First-principles data

Zn3SSe2 [P3m1] by Stillinger-Weber (force field) → unit-cell volume (Z = 1) 131.1 Å³
Sn2ZnO3 [Cmm2] by SevenNet-0 (machine-learned potential) (remark: doubtful: it relaxed to a cell whose proportions differ from the given one's by over 8%) → unit-cell volume (Z = 4) 510.0 Å³, volume per atom 21.25 Å³
Pb2MnO4 [P-42_1c] by SCAN → unit-cell volume 843.9 Å³, number of formula units Z 8
Hf3W6Si10O35 [C2] by r2SCAN+U → unit-cell volume 1304 Å³, number of formula units Z 2
YIn4N5 [I-4m2] by vdW-DF → unit-cell volume (Z = 2) 350.6 Å³
PuO2(SO4) (plutonyl sulfate) [P2_1/c] by r2SCAN+rVV10 → unit-cell volume 476.8 Å³, number of formula units Z 4, volume per atom 14.90 Å³
KTa2AsS2 [P6_3/mmc] by r2SCAN+rVV10 → unit-cell volume (12 atoms) 226.7 Å³
HoFe2B2 [I4/mmm] by DFT (PBEsol) → unit-cell volume (10 atoms) 116.1 Å³
SrCaC2O6 [R-3] by MACE-MPA-0 (machine-learned potential) → unit-cell volume (hexagonal axes, 30 atoms) 409.5 Å³, volume per atom 13.65 Å³
BaSrZr3O8 [Cm] by HSE06 hybrid DFT → unit-cell volume 414.1 Å³, number of formula units Z 2, volume per atom 15.93 Å³
monoclinic tantalum ditelluride [C2/m] by rev-vdW-DF2 → unit-cell volume 474.7 Å³, number of formula units Z 6
zinc blende SiGe [F-43m] by GFN1-xTB (tight binding) → unit-cell volume 185.1 Å³, number of formula units Z 4
A15 V3Sb [Pm-3n] by rVV10 → unit-cell volume (8 atoms) 121.9 Å³
Ta2NbAsN2 [Amm2] by DFT-LDA → unit-cell volume (Z = 2) 150.9 Å³
ordered SnSe0.25Te0.75 [Pmmm] by r2SCAN meta-GGA → unit-cell volume 248.2 Å³, number of atoms in the cell 8
tetragonal SnTiO3 by PET-OMAD-S (machine-learned potential) → unit-cell volume 64.11 Å³, number of formula units Z 1, volume per atom 12.82 Å³
Ag3Ga2 [P-3m1] by DFT (PBEsol) → unit-cell volume 88.56 Å³, number of formula units Z 1
ZnV2O6 (zinc metavanadate) [C222_1] by r2SCAN+U → unit-cell volume (36 atoms) 868.0 Å³
NbTaAl10 [P312] by DFT (PBE) → unit-cell volume (12 atoms) 195.8 Å³
Hg3SbO4(BO3) [Pna2_1] by r2SCAN meta-GGA → unit-cell volume 711.8 Å³, number of formula units Z 4, volume per atom 14.83 Å³
Ba7In3O2 [I4/mmm] by r2SCAN meta-GGA → unit-cell volume (Z = 2) 869.5 Å³, volume per atom 36.23 Å³
NbRuIr2 [P4/mmm] by r2SCAN meta-GGA → unit-cell volume (4 atoms) 58.99 Å³, volume per atom 14.75 Å³
A15 Mo3Ge by PET-OMAD-S (machine-learned potential) → unit-cell volume (Z = 2) 118.0 Å³
Na2HTeSO5F3 [P2_1/c] by r2SCAN meta-GGA → unit-cell volume 654.7 Å³, number of formula units Z 4, volume per atom 12.59 Å³
Cr6PdPtN2 [Fm-3m] by DFT (PBEsol) → unit-cell volume 434.5 Å³, number of formula units Z 4
PbI2 (lead iodide) [Pmma] by r2SCAN+rVV10 → unit-cell volume 514.8 Å³, number of atoms in the cell 12
PbSnO2 [P4/nmm] by PBE+D3(BJ) → unit-cell volume (Z = 2) 152.0 Å³
NbAs (niobium arsenide) [I4_1md] by r2SCAN meta-GGA → unit-cell volume 140.7 Å³, number of atoms in the cell 8
rhombohedral BiAlO3 [R3c] by r2SCAN meta-GGA → unit-cell volume (hexagonal axes) 333.9 Å³, number of formula units Z 6
K2CoPt2S4 [C2/m] by r2SCAN+U → unit-cell volume (18 atoms) 424.3 Å³
montebrasite (LiAl(PO4)(OH)) by DFT-LDA → unit-cell volume (18 atoms) 155.3 Å³, volume per atom 8.630 Å³
NbSeS [P-6m2] by PBE+D3(BJ) → unit-cell volume (12 atoms) 239.1 Å³